Formula  Space group  Method  Result
t-Te  -  DFT (LDA)  unit cell volume (3 atoms) 94.55 Å³
Ga6AlP3As4  R3m  DFT-PBEsol  cell volume (hexagonal axes) 906.1 Å³; number of atoms in the cell 42
Mn3Ga5  Pmmm  DFT-PBEsol  unit cell volume (8 atoms) 109.2 Å³
ScAu4Zn6  No. 187  DFT-r2SCAN  cell volume V 189.0 Å³; number of formula units Z 1
Sc3PtIn2  No. 123  HISS  cell volume (Z = 1) 125.4 Å³
HfZr3O8  No. 121  DFT-PBEsol  volume of the unit cell 264.5 Å³; number of formula units Z 2
Li3La3Zn2Ge4  P-3m1  DFT-r2SCAN  unit cell volume 258.4 Å³; number of formula units Z 1
LiSiON  No. 33  DFT-r2SCAN  unit-cell volume (16 atoms) 158.1 Å³
Na2TiF5  P21/c  r2SCAN+U  unit cell volume (32 atoms) 417.6 Å³
Ba6MgZn  No. 139  DFT-r2SCAN  unit cell volume 832.2 Å³; number of formula units Z 2; volume per atom 52.01 Å³
MgPb3  Pm-3m  PET-OMat-S (machine-learned potential)  volume of the conventional unit cell 118.7 Å³; number of atoms in the cell 4; volume per atom 29.68 Å³
AuScZn2  No. 225  DFT-PBEsol  unit cell volume 248.1 Å³; number of atoms in the cell 16; volume per atom 15.51 Å³